Computed values

With DFT (r2SCAN), we obtain for Nb3Mo5 in Im-3m an optical reflectivity R at 450 nm of 59 %, an optical reflectivity R at 550 nm of 58 %, an optical reflectivity R at 633 nm of 59 % and an optical reflectivity R at 650 nm of 60 %. With DFT (r2SCAN), we obtain for tetragonal ordered Zr₀.₂Ti₀.₈Rh in P4/mmm, #123 an optical reflectivity R at 450 nm of 47 %, an optical reflectivity R at 550 nm of 43 %, an optical reflectivity R at 633 nm of 49 % and an optical reflectivity R at 650 nm of 51 %.